Simulation summary

## Na2NpTe3 (space group C2/m)
r2SCAN+rVV10 results
E_above_hull: 10 meV atom⁻¹
cohesive energy: 3.61 eV per atom
theoretical density: 5.80 g/cm3
E_form (SOC): -1.158 eV per atom

## Ag₃Sc₃ZrTe₈ (space group R-3m, rhombohedral)
r2SCAN+rVV10 results
E_above_hull: 64 meV atom⁻¹
cohesive energy: 4.10 eV per atom
theoretical density: 6.24 g/cm3
E_form (SOC): -0.884 eV per atom